{"compound": "Al2Te5(20-1)", "space_group": "C2/m, No. 12", "method": "band alignment in G0W0 (on r2SCAN's bands)", "E_vac − E_VBM (G0W0, lowest-energy surface) [eV]": 5.57, "E_vac − E_CBM (G_0W_0) [eV]": 3.97}
{"compound": "Sc2TeO6(03-32)", "space_group": "P321, No. 150", "method": "band alignment in G0W0 (on r2SCAN's bands)", "remark": "about 0.4 eV more on a face of like energy", "E_vac − E_VBM (G0W0, lowest-energy surface) [eV]": 8.82, "E_vac − E_CBM (G_0W_0) [eV]": 3.02}